First-principles data

Q: What does r2SCAN+U+rVV10 shifted to the HSE06 gap give for Tl2VBrCl5 (space group Imm2)?
A: The refractive index along the a axis at 589 nm is 2.54, the b-axis refractive index at 589 nm is 2.45 and the RI at 589 nm (along c) is 2.43.

Q: What does r2SCAN shifted to the HSE06 gap give for N4Na2NbP (space group I-4)?
A: The RI at 589 nm (polarization ⊥ c) is 2.27 and the RI at 589 nm (along c) is 2.28.